1. MnSb2S4 (Pnma): r²SCAN mean electron mass 0.47 electron masses
2. Ta$_2$MoIr (#225): GGA-PBEsol density of states within about 0.2 eV of the Fermi level 0.720 states/eV per atom, mean Fermi velocity 4.336 10⁵ m/s
3. V$_6$PtIn (#200): r²SCAN elastic constant (C11) 308 GPa, elastic constant (C12) 74.3 GPa, elastic constant (C44) 67.0 GPa
4. HfCu$_3$S$_4$ (#215): r2SCAN+SOC energy of formation -0.7 eV per atom
5. Ca$_3$RhIn$_2$ (#15): r²SCAN reflectance (450 nm) 50 %, reflectance (550 nm) 53 %, reflectance (633 nm) 53 %, reflectance (650 nm) 53 %
6. ordered Na$_{0.25}$Li$_{0.75}$TaO$_3$ (#204): GGA-PBEsol theoretical band gap 3.1 eV
7. YPt$_2$Cu$_2$ (#139), (100)-oriented surface, 7.5 Å thick layer: HSE work function 4.0 eV
8. AlICl2 (C2/m): r2SCAN+rVV10 density 2.79 g/cm³, energy above competing phases 59 meV/atom, cohesive energy 3.38 eV/atom